We ran PET-OMat-S+D3(BJ) (machine-learned potential) on monoclinic K2AuCuSe2 (C2/m) and found that its unit cell volume is 357.8 Å³ and its number of atoms in the cell is 12.